Calculated properties

With vdW-DF-cx, we obtain for AlZnRh2 (space group Fm-3m) a volume of the conventional unit cell (Z = 4) of 212.8 Å³.
Calculations on SiGe3 (space group P-4m2) with Tersoff (force field) yield a volume of the conventional unit cell of 87.74 Å³ and a number of formula units Z of 1.
Calculations on GaLuO3 (space group R-3c) with r2SCAN meta-GGA yield a volume of the conventional unit cell (hexagonal axes, 30 atoms) of 321.5 Å³.
With PET-OMat-S (machine-learned potential), we obtain for Ga2RuMg (space group P21/c) a volume of the conventional unit cell of 269.8 Å³ and a number of formula units Z of 4.
Calculations on Pd2NiSi3 (space group Pnma) with r2SCAN meta-GGA yield a volume of the conventional unit cell (24 atoms) of 331.9 Å³.
Calculations on Sn2Ta2SSe7 (space group P3m1) with r²SCAN+D3(BJ) yield a volume of the conventional unit cell of 286.0 Å³ and a number of formula units Z of 1.
With vdW-DF3-opt2, we obtain for Cu2LaGeSi (space group I4mm) a volume of the conventional unit cell (10 atoms) of 173.6 Å³.
With r2SCAN meta-GGA, we obtain for AlGa2Zr6 (space group P-62m) a volume of the conventional unit cell of 188.9 Å³ and a number of formula units Z of 1.
With r²SCAN+D4, we obtain for Bi2Ge3Te6 (space group R3m) a volume of the conventional unit cell (hexagonal axes) of 1023 Å³ and a number of formula units Z of 3.
Calculations on Hg4S3Se (space group P3m1) with r2SCAN meta-GGA yield a volume of the conventional unit cell of 215.2 Å³, a number of formula units Z of 1 and a volume per atom of 26.90 Å³.
With r2SCAN meta-GGA, we obtain for CsRb2PtO4 (space group Immm) a volume of the conventional unit cell of 344.6 Å³, a number of atoms in the cell of 16 and a volume per atom of 21.54 Å³.
With r2SCAN meta-GGA, we obtain for IrNi4Hf (space group F-43m) a volume of the conventional unit cell (24 atoms) of 298.3 Å³ and a volume per atom of 12.43 Å³.
Calculations on CoLi5N2 (space group P6/mmm) with r2SCAN meta-GGA yield a volume of the conventional unit cell of 88.00 Å³, a number of atoms in the cell of 8 and a volume per atom of 11.00 Å³.
Calculations on GaCr3C2 (space group P63/mmc) with r2SCAN meta-GGA yield a volume of the conventional unit cell of 130.7 Å³ and a number of atoms in the cell of 12.
Calculations on AuPtIrMn (space group Pmmm) with PET-OMat-S (machine-learned potential) yield a volume of the conventional unit cell of 61.17 Å³, a number of formula units Z of 1 and a volume per atom of 15.29 Å³.
Calculations on Ga2ZnGeO6 (space group R3) with DFT (PBEsol) yield a volume of the conventional unit cell (hexagonal axes, Z = 3) of 294.4 Å³.
Calculations on CdPbI4 (space group C2/m) with r²SCAN+rVV10 yield a volume of the conventional unit cell (Z = 2) of 472.1 Å³.
Calculations on TbInSiO5 (space group P21/c) with r2SCAN meta-GGA yield a volume of the conventional unit cell (32 atoms) of 433.6 Å³.
Calculations on Ca5(PO4)3F (space group P63/m) with revPBE yield a volume of the conventional unit cell of 559.9 Å³ and a number of atoms in the cell of 42.
With r²SCAN+rVV10, we obtain for Cs2TlInAs2 (space group Ibam) a volume of the conventional unit cell of 838.3 Å³, a number of formula units Z of 4 and a volume per atom of 34.93 Å³.
With HSE06 hybrid DFT, we obtain for Pt3CaP (space group P4mm) a volume of the conventional unit cell of 87.06 Å³ and a number of formula units Z of 1.
With DFT (PBEsol), we obtain for HgCdBeTe3 (space group Cm) a volume of the conventional unit cell of 355.4 Å³ and a number of atoms in the cell of 12.
Calculations on AuSeO3 (space group P-1) with HSE06 hybrid DFT yield a volume of the conventional unit cell of 192.6 Å³ and a number of atoms in the cell of 10.
Calculations on Sn5C (space group P3m1) with DFT (PBEsol) yield a volume of the conventional unit cell of 168.9 Å³ and a number of atoms in the cell of 6.